Crystal & Symmetry & Theory & Remark & Result \\
\hline
BaRhPb$_{3}$ & I4mm, no. 107 & GGA-PBEsol & - & volume of the conventional unit cell 283.9 Å³; number of atoms in the cell 10 \\
Sc4Ir2Rh & R-3m & r2SCAN+rVV10 & - & volume of the conventional unit cell (hexagonal axes) 386.0 Å³; number of formula units Z 3; volume per atom 18.38 Å³ \\
MnRhAs & P$\bar{6}$2m, no. 189 & r²SCAN & - & volume of the conventional unit cell (Z = 3) 135.1 Å³ \\
MgNbCu$_{4}$ & F$\bar{4}$3m, no. 216 & optPBE-vdW & - & volume of the conventional unit cell 341.4 Å³; number of formula units Z 4; volume per atom 14.22 Å³ \\
MgHfZrAg & P4mm & MACE-MPA-0 (machine-learned potential) & - & volume of the conventional unit cell 84.63 Å³; number of formula units Z 1 \\
Ni14IrGa & Amm2 & r²SCAN & - & volume of the conventional unit cell (Z = 2) 352.3 Å³; volume per atom 11.01 Å³ \\
Hf$_{4}$Ir$_{3}$RhPt$_{4}$Zn$_{4}$ & P$\bar{4}$3m, no. 215 & SCAN+rVV10 & - & volume of the conventional unit cell (16 atoms) 244.3 Å³; volume per atom 15.27 Å³ \\
Ca$_{2}$CuAlO$_{5}$ & Ima2, no. 46 & r²SCAN & - & volume of the conventional unit cell 418.7 Å³; number of formula units Z 4 \\
VHg & Pm$\bar{3}$m, no. 221 & SCAN+rVV10 & not the ground state & volume of the conventional unit cell 35.00 Å³; number of atoms in the cell 2 \\
Sc4Cu3Au & Im-3m & GGA-PBEsol & - & volume of the conventional unit cell 274.7 Å³; number of atoms in the cell 16 \\
Rh8Au & I4/mmm & MACE-MPA-0 (machine-learned potential) & - & volume of the conventional unit cell 260.6 Å³; number of atoms in the cell 18 \\
TiMnIrGe & F$\bar{4}$3m, no. 216 & HISS & - & volume of the conventional unit cell (Z = 4) 209.8 Å³ \\
Ti$_{8}$Fe$_{2}$InGa$_{5}$ & I4/mmm, no. 139 & r²SCAN & - & volume of the conventional unit cell 488.9 Å³; number of atoms in the cell 32 \\
La$_{3}$As$_{2}$Se & Immm, no. 71 & r²SCAN & - & volume of the conventional unit cell 351.9 Å³; number of atoms in the cell 12 \\
Tl$_{3}$La$_{2}$NpSe$_{6}$ & C2/m, no. 12 & r2SCAN+rVV10 & - & volume of the conventional unit cell (Z = 2) 747.4 Å³; volume per atom 31.14 Å³ \\
Ta & Fm-3m & GGA-PBEsol & - & volume of the conventional unit cell 72.86 Å³; number of atoms in the cell 4 \\
Pd$_{4}$Al$_{3}$ & Immm, no. 71 & PET-OMAD-S (machine-learned potential) & - & volume of the conventional unit cell 202.2 Å³; number of formula units Z 2 \\
Ni$_{3}$Zn$_{3}$Ga & R$\bar{3}$m, no. 166 & r2SCAN+rVV10 & - & volume of the conventional unit cell (hexagonal axes) 268.2 Å³; number of atoms in the cell 21 \\
ZnNiPtO$_{4}$ & Imma, no. 74 & r2SCAN+U & - & volume of the conventional unit cell (Z = 4) 307.2 Å³ \\
LiGeP & P6$_{3}$mc, no. 186 & r2SCAN+rVV10 & - & volume of the conventional unit cell (Z = 2) 111.5 Å³ \\
beta-magnesium silicide & - & CHGNet 0.3.0 (machine-learned potential) & - & volume of the conventional unit cell 257.6 Å³; number of atoms in the cell 12 \\
Cd3 S1 Se1 Te1 & Cm & SevenNet-l3i5 (machine-learned potential) & - & volume of the conventional unit cell (24 atoms) 733.8 Å³ \\
Ag$_{2}$FeVS$_{4}$ & Amm2, no. 38 & r²SCAN & not the ground state & volume of the conventional unit cell 680.1 Å³; number of atoms in the cell 32; volume per atom 21.25 Å³ \\
TiSiO4 & Pmma & GGA-PBE & - & volume of the conventional unit cell 249.5 Å³; number of atoms in the cell 12; volume per atom 20.79 Å³ \\